compound	space group	functional	remark	alloy formation enthalpy from the P4/nmm parent compounds TlCuS and TlAgS [meV per atom]
Tl2CuAgS2	No. 115	DFT-HSE06	doubtful: it includes the strain energy of another functional's geometry	38.19